First-principles data

1. distrontium stannate(100) in P4₂/ncm, top layer half a plane of O, then O, from the bulk band edges: HSE06 CBM depth below vacuum 2.48 eV
2. Ge₂Si(101) in I4₁/amd, slab thickness 11.6 Å, H-passivated: HSE06@PBE CBM depth below vacuum 3.12 eV
3. Pt₂ZrS₂Se₄ in Cm, free-standing 2D crystal, 2 ML: LDA (remark: doubtful) CBM depth below vacuum 5.09 eV
4. AgAs₂F₁₂(2-10) in P-1, top layer 2 F (out of AgAs₂F₁₂), then AgAs₂F₁₀ (out of AgAs₂F₁₂) and AgAs₂F₁₂, from the bulk band edges: r2SCAN+rVV10 CBM depth below vacuum 8.79 eV
5. C20H24N2O14Rb2 in P-1, (001) surface, ending in H over HO2, from the bulk band edges: HSE06 CBM depth below vacuum 3.73 eV
6. C₇H₃NO₄Pb(100) in P2₁/c, top layer half a plane of H, then H, from the bulk band edges: HSE06 CBM depth below vacuum 1.94 eV
7. Ba10(PO4)6S in P-3, (01-11) surface, ending in O over Ba, O, O, PO, Ba, O, Ba, O, P and BaO3, from the bulk band edges: HSE06 CBM depth below vacuum 0.38 eV
8. cubic SrZrO3 in Pm-3m, (210) surface, ending in SrO over ZrO2, from the bulk band edges: r2SCAN CBM depth below vacuum 0.40 eV
9. ZnCdSeS(11-20) in R3m, top layer ZnCdSeS, then ZnCdSeS, from the bulk band edges: r2SCAN CBM depth below vacuum 4.50 eV
10. AgBSe₂(01-1) in P-1, top layer Se, then B and Ag, from the bulk band edges: HSE06 CBM depth below vacuum 4.28 eV
11. Eu4OBr6 in P63mc, (11-20) surface, ending in Br (out of EuBr2) over EuBr (out of EuBr2) and Eu2OBr2, from the bulk band edges: HSE06 CBM depth below vacuum 1.92 eV
12. K4Mo2O6S2·3H2O in C2/c, (10-1) surface, ending in half a plane of O over half a plane of H, half a plane of O, O, H, half a plane of H, MoO, H, half a plane of O and K, from the bulk band edges: r2SCAN CBM depth below vacuum 3.81 eV
13. titanium triselenide(100) in P2₁/m, top layer Se, then Ti, from the bulk band edges: HSE06 CBM depth below vacuum 4.36 eV
14. sulfur(VI) oxide(10-1) in P2₁/c, top layer 2 O, then S, from the bulk band edges: r2SCAN+rVV10 CBM depth below vacuum 3.52 eV
15. Ga₄BaO₇(0001) in P6₃/m, top layer BaO, then Ga, from the bulk band edges: r2SCAN CBM depth below vacuum 0.77 eV
16. AgTaO₇Se₂(100) in Cmcm, top layer Se, then O, from the bulk band edges: r2SCAN+rVV10 CBM depth below vacuum 2.55 eV
17. TlTaS3 in Pnma, (101) surface, ending in Tl (out of TlS2) over S, Tl, 2 S (out of TlS2) and Ta, from the bulk band edges: HSE06 CBM depth below vacuum 3.72 eV
18. SrBaSiS₄(010) in P2₁/m, top layer half a plane of S, then BaSrSiS₂, from the bulk band edges: r2SCAN+rVV10 CBM depth below vacuum 2.86 eV
19. BiCa₄NTe(103) in Cmcm, top layer BiCa4NTe, then BiCa4NTe, from the bulk band edges: r2SCAN+rVV10 CBM depth below vacuum 2.28 eV
20. Ta₆Ba₃Si₄O₂₆(0001) in P-62m, top layer 6 O, then 3 Ta, from the bulk band edges: r2SCAN CBM depth below vacuum 4.74 eV
21. Sr₇ZrB₆O₁₈(31-42) in R-3, top layer 2 O, then O, from the bulk band edges: r2SCAN CBM depth below vacuum 1.16 eV
22. uranyl metaborate in C2, free-standing 2D crystal, 2 ML: r2SCAN+D4 CBM depth below vacuum 5.43 eV
23. K₂CdSbS₄H(001) in P-1, top layer K, then Sb, from the bulk band edges: r2SCAN+rVV10 CBM depth below vacuum 1.66 eV
24. ordered Ga₀.₇₅Al₀.₂₅N(010) in Pm, top layer GaAlN₂, then Ga₂N₂, from the bulk band edges: r2SCAN CBM depth below vacuum 3.09 eV